Task: estimate the r²SCAN result for Cu1 Hf1 Zr1 in P4/mmm.
Answer: isotropically averaged Drude plasma energy 3.364 eV, Drude ħω_p (ab-plane component) 3.604 eV, Drude plasma energy ħω_p along the c axis 2.823 eV, orientation-averaged ρλ product 19.61 10⁻¹⁶ Ω m², product of resistivity and electron mean free path in the ab plane 16.50 10⁻¹⁶ Ω m² and ρλ along the c-axis 31.44 10⁻¹⁶ Ω m²

Q: What does r²SCAN give for Ni1 Si4 Zr1 in R3̄m?
A: The isotropically averaged Drude plasma energy is 3.287 eV, the orientation-averaged ρλ product is 25.88 10⁻¹⁶ Ω m² and the product of resistivity and electron mean free path in the ab plane is 34.13 10⁻¹⁶ Ω m².